DFT results

compound  symmetry  system  method  result
C12H8N2Te4  P-1  at 2 GPa  HSE06+D3(BJ)  electronic DOS in a window of about ±0.4 eV centered on the Fermi energy 0.069 states/eV per atom
Ta12Ag2Ir13  Cm  close pair  r2SCAN  electronic DOS in a window of about ±0.4 eV centered on the Fermi energy 0.661 states/eV per atom
Pd4Ni  C2/m  -  r2SCAN  electronic DOS in a window of about ±0.4 eV centered on the Fermi energy 0.989 states/eV per atom; spin polarization around the Fermi energy -36.81 %; max. atomic spin moment m_s 1.131 Bohr magnetons
CuIn2  Fm-3m  -  WC  electronic DOS in a window of about ±0.4 eV centered on the Fermi energy 0.332 states/eV per atom
VNi3  Fmmm  -  r2SCAN  electronic DOS in a window of about ±0.4 eV centered on the Fermi energy 0.765 states/eV per atom; frequency of the highest optical mode at Γ in the computed cell 298.0 1/cm
W3Mo3Cr2N8  P3m1  nitrogen-site carbon (site 8 of 8), 12.5% C  r2SCAN  electronic DOS in a window of about ±0.4 eV centered on the Fermi energy 0.444 states/eV per atom
BaIrGe  P4/nmm  -  BEEF-vdW  electronic DOS in a window of about ±0.4 eV centered on the Fermi energy 0.578 states/eV per atom
MgNiIn5  P4/mmm  -  MS-B86bl  electronic DOS in a window of about ±0.4 eV centered on the Fermi energy 0.422 states/eV per atom